Computed values

Q: What does SevenNet-l3i5 (machine-learned potential) give for VNbAs₂Cl₂ in P2/m, #10?
A: The volume is 19.8 Å3/atom.

Q: What does r²SCAN give for NaCdSb₃O₆ in P3, #143?
A: The volume is 19.9 Å3/atom.